Simulation summary

## YbAuSi (space group Imm2)
DFT-r2SCAN results
imaginary part of the interband dielectric function at 3 eV: 15
imaginary part of the interband dielectric function at 5 eV: 8.5

## SrScGa2Al2 (space group P-3m1)
DFT-r2SCAN results
imaginary part of the interband dielectric function at 0.5 eV: 66
imaginary part of the interband dielectric function at 0.75 eV: 34
imaginary part of the interband dielectric function at 1 eV: 26
imaginary part of the interband dielectric function at 1.25 eV: 22
imaginary part of the interband dielectric function at 1.5 eV: 15
imaginary part of the interband dielectric function at 2 eV: 19